{"compound": "TeSe2", "space_group": "C2, monoclinic", "system": "evaluated at temperature T = 600 K", "method": "r2SCAN+rVV10", "percentage ratio of third-order to harmonic forces under classical thermal sampling": 28, "four-phonon percentage of the total scattering rate of heat-carrying phonons": 15, "percentage of lattice thermal conductivity from wave-like tunnelling": 7}
{"compound": "ordered CdSnSb0.5As1.5", "space_group": "C2, monoclinic", "system": "evaluated at temperature T = 300 K", "method": "r2SCAN+rVV10", "percentage ratio of third-order to harmonic forces under classical thermal sampling": 19, "four-phonon percentage of the total scattering rate of heat-carrying phonons": 19, "percentage of lattice thermal conductivity from wave-like tunnelling": 1}
{"compound": "AlH3 (aluminum hydride)", "space_group": "R-3c, rhombohedral", "system": "evaluated at temperature T = 600 K", "method": "r2SCAN", "percentage ratio of third-order to harmonic forces under classical thermal sampling": 27, "four-phonon percentage of the total scattering rate of heat-carrying phonons": 12, "percentage of lattice thermal conductivity from wave-like tunnelling": 3}
{"compound": "PdGaTeO6", "space_group": "C2/c, monoclinic", "system": "evaluated at temperature T = 300 K", "method": "r2SCAN", "percentage ratio of third-order to harmonic forces under classical thermal sampling": 14, "four-phonon percentage of the total scattering rate of heat-carrying phonons": 3, "percentage of lattice thermal conductivity from wave-like tunnelling": 2}
{"compound": "SiC", "space_group": "P63mc", "system": "at 600 K", "method": "r2SCAN", "percentage ratio of third-order to harmonic forces under classical thermal sampling": 14, "four-phonon percentage of the total scattering rate of heat-carrying phonons": 3, "percentage of lattice thermal conductivity from wave-like tunnelling": 3}
{"compound": "orthorhombic CrVO4", "space_group": "Cmcm", "system": "at 600 K", "method": "r2SCAN+U", "percentage ratio of third-order to harmonic forces under classical thermal sampling": 19, "four-phonon percentage of the total scattering rate of heat-carrying phonons": 7, "percentage of lattice thermal conductivity from wave-like tunnelling": 3}
{"compound": "Ba3SeS2", "space_group": "Immm, orthorhombic", "system": "evaluated at temperature T = 600 K", "method": "r2SCAN+rVV10", "percentage ratio of third-order to harmonic forces under classical thermal sampling": 27, "four-phonon percentage of the total scattering rate of heat-carrying phonons": 14, "percentage of lattice thermal conductivity from wave-like tunnelling": 6}
{"compound": "juangodoyite Na2Cu(CO3)2", "system": "evaluated at temperature T = 300 K", "method": "r2SCAN", "percentage ratio of third-order to harmonic forces under classical thermal sampling": 14}